DFT results

Q: What does HSE06 give for the YbBr2 (110) surface (Pnnm) (thickness t = 9.3 Å) (remark: doubtful: two programs disagree under PBEsol; 4f levels left out)?
A: The calculated smallest direct gap is 5.428 eV.